Computed values

crystal & space group & functional & result \\
\hline
AgV(SO4)2 & R-3 & r2SCAN+U & m_e* in the ab plane 9.3 m₀; electron effective mass along [001] 30 m₀ \\
monoclinic ErBaF5 & C2/c, No. 15 & r²SCAN & b-axis electron effective mass 0.64 m₀; electron effective mass at 5° from the normal to the bc plane 0.70 m₀; effective mass m_n* for electrons 5° away from the c axis 0.80 m₀ \\
triclinic C16H14N2O4 & P-1, No. 2 & r2SCAN+rVV10 & effective electron mass at 21° to the [1−11] direction 0.82 m₀; effective electron mass at 5° to the [111] direction 2.6 m₀; effective electron mass at 26° to the [10−1] direction 18 m₀ \\
orthorhombic C3H6AgClN4 & Pnma, No. 62 & r2SCAN+rVV10 & electron effective mass along [100] 2.3 m₀; b-axis electron effective mass 5.2 m₀; electron effective mass along [001] 5.8 m₀ \\
monoclinic C4H4BaO6 & P2_1/c, No. 14 & r2SCAN+rVV10 & effective mass m_n* for electrons 10° away from the c axis 3.6 m₀; b-axis electron effective mass 6.9 m₀; electron effective mass at 10° from the normal to the bc plane 17 m₀ \\
monoclinic PmLaRb2Se4 & P2/m, No. 10 & r2SCAN+rVV10 & conduction-band effective mass at 10° from the a axis 0.57 m₀; b-axis electron effective mass 0.58 m₀; electron effective mass at 10° from the normal to the ab plane 0.76 m₀ \\
trigonal U2H2IBr3 & P3m1, No. 156 & r2SCAN+rVV10 & m_e* in the ab plane 1.2 m₀; electron effective mass along [001] 39 m₀ \\
triclinic C20H14CdN16S2 & P-1, No. 2 & r2SCAN+rVV10 & effective electron mass at 20° to the [10−1] direction 2.4 m₀; effective electron mass at 22° to the b* axis 4.2 m₀; effective electron mass at 21° to the [111] direction 6.7 m₀ \\
C3H9ClN4O7 & P-1 & r2SCAN+rVV10 & effective electron mass at 5° to the [110] direction 4.1 m₀; effective electron mass at 15° to the [1−10] direction 25 m₀ \\
monoclinic ScHoO2Se & P2_1/m, No. 11 & r²SCAN & effective mass m_n* for electrons 10° away from the c axis 0.59 m₀; electron effective mass at 10° from the normal to the bc plane 0.95 m₀; b-axis electron effective mass 1.0 m₀ \\
orthorhombic V2O3F & Amm2, No. 38 & r2SCAN+U & b-axis electron effective mass 1.5 m₀; electron effective mass along [001] 14 m₀ \\
orthorhombic Zr2PrF11 & Ibam, No. 72 & r²SCAN & electron effective mass along [100] 1.9 m₀; b-axis electron effective mass 2.4 m₀; electron effective mass along [001] 30 m₀ \\
monoclinic PbTlCsS2 & C2/m, No. 12 & r2SCAN+rVV10 & electron effective mass at 2° from the normal to the ab plane 0.21 m₀; conduction-band effective mass at 2° from the a axis 0.97 m₀; b-axis electron effective mass 1.9 m₀ \\